Q: What does PET-MAD-S 1.6 (machine-learned potential) give for Ta2Si3C2Ge3 (R3m)?
A: The unit-cell volume (hexagonal axes) is 497.7 Å³ and the number of formula units Z is 3.

Task: estimate the r2SCAN meta-GGA result for Tl3O5Br (P21).
Answer: unit-cell volume 395.3 Å³ and number of formula units Z 2

Task: estimate the r2SCAN+rVV10 result for AuSb2 (P-3m1).
Answer: unit-cell volume 73.44 Å³, number of atoms in the cell 3 and volume per atom 24.48 Å³

Q: What does PET-OMAD-S (machine-learned potential) give for Cd3S2Te (Immm)?
A: The unit-cell volume (12 atoms) is 265.9 Å³.

Q: What does HSEsol give for CrSi (P213)?
A: The unit-cell volume is 98.16 Å³ and the number of formula units Z is 4.

Q: What does MACE-MPA-0 (machine-learned potential) give for ordered Hf0.5Zr0.5O2 (I-4m2)?
A: The unit-cell volume (12 atoms) is 175.6 Å³.

Task: estimate the HSE06 hybrid DFT result for PtPb2O4 (P42/mbc).
Answer: unit-cell volume 468.4 Å³ and number of formula units Z 4

Q: What does DFT (PBE) give for Na2O (Pnma)?
A: The unit-cell volume is 164.4 Å³ and the number of atoms in the cell is 12.

Q: What does MACE-MPA-0 (machine-learned potential) give for Sn7Se4Te3 (R3m)?
A: The unit-cell volume (hexagonal axes) is 1247 Å³ and the number of formula units Z is 3.

Task: estimate the HSE06+D3(BJ) result for rocksalt HgS (Fm-3m).
Answer: unit-cell volume 160.6 Å³ and number of formula units Z 4

Q: What does r2SCAN meta-GGA give for Pd6Te (R-3m)?
A: The unit-cell volume (hexagonal axes) is 333.9 Å³ and the number of atoms in the cell is 21.

Task: estimate the r2SCAN meta-GGA result for Ag3CrO4F (P-43m).
Answer: unit-cell volume (Z = 1) 127.5 Å³

Task: estimate the PET-OMAD-S (machine-learned potential) result for GeHfO4 (Cmmm).
Answer: unit-cell volume (Z = 2) 131.0 Å³ and volume per atom 10.92 Å³

Task: estimate the BEEF-vdW result for Sr2Ag2Zn (C2/m).
Answer: unit-cell volume (Z = 2) 288.8 Å³

Q: What does r2SCAN+rVV10 give for RbCe2Se6 (Immm)?
A: The unit-cell volume (18 atoms) is 530.6 Å³ and the volume per atom is 29.48 Å³.

Task: estimate the DFT (PBEsol) result for PuRu3B2 (P6/mmm).
Answer: unit-cell volume (6 atoms) 76.25 Å³

Q: What does r2SCAN meta-GGA give for Ti2PbBaO6 (Pmm2)?
A: The unit-cell volume (Z = 1) is 129.8 Å³.

Q: What does optB88-vdW give for InCd (Fd-3m)?
A: The unit-cell volume (Z = 8) is 410.6 Å³.

Q: What does PET-OMat-S (machine-learned potential) give for MoW2O9 (Cmmm)?
A: The unit-cell volume is 371.9 Å³ and the number of formula units Z is 2.

Task: estimate the PET-OMat-S (machine-learned potential) result for Cu2NiSn (Pm).
Answer: unit-cell volume (8 atoms) 110.6 Å³

Q: What does r2SCAN meta-GGA give for InKS3 (Cmc21)?
A: The unit-cell volume is 537.9 Å³ and the number of formula units Z is 4.

Q: What does r2SCAN+D3(BJ)-ATM give for ZrTiPd (P4/mmm)?
A: The unit-cell volume is 107.0 Å³, the number of atoms in the cell is 6 and the volume per atom is 17.83 Å³.

Task: estimate the DFT (PBEsol) result for A15 Mo3Ge.
Answer: unit-cell volume (Z = 2) 118.1 Å³ and volume per atom 14.76 Å³

Q: What does PET-MAD-S 1.6 (machine-learned potential) give for NbN (P-62m)?
A: The unit-cell volume is 68.94 Å³, the number of formula units Z is 3 and the volume per atom is 11.49 Å³.

Q: What does r2SCAN meta-GGA give for Cd3Se2Te (P3m1)?
A: The unit-cell volume (Z = 1) is 185.4 Å³.

Q: What does PET-OMAD-S (machine-learned potential) give for Zn2Be2MgS5 (R3m)?
A: The unit-cell volume (hexagonal axes) is 533.3 Å³ and the number of atoms in the cell is 30.

Q: What does SevenNet-0 (machine-learned potential) give for UKF6 (R-3)?
A: The unit-cell volume (hexagonal axes) is 430.7 Å³ and the number of atoms in the cell is 24.

Task: estimate the PET-MAD-S 1.6 (machine-learned potential) result for MgBaF4 (R-3m).
Answer: unit-cell volume (hexagonal axes, 18 atoms) 265.8 Å³

Q: What does r2SCAN+rVV10 give for HgTe2 (Pa-3)?
A: The unit-cell volume (Z = 4) is 379.4 Å³.

Q: What does r2SCAN+rVV10 give for 3R-TaS2 (R3m)?
A: The unit-cell volume (hexagonal axes) is 176.3 Å³ and the number of formula units Z is 3.

Task: estimate the r2SCAN meta-GGA result for GeOs2SiS4 (P1).
Answer: unit-cell volume 277.9 Å³ and number of formula units Z 2

Q: What does r2SCAN meta-GGA give for YNiHfN3 (Fddd)?
A: The unit-cell volume (96 atoms) is 1100 Å³.